Computed values

At the DFT-LDA level, Au6InSb in Pmm2, No. 25 (remark: doubtful: it includes the strain energy of another functional's geometry) shows a ΔE_mix vs. Pmmn Au3In and Pmmn Au3Sb of -12.77 meV per atom.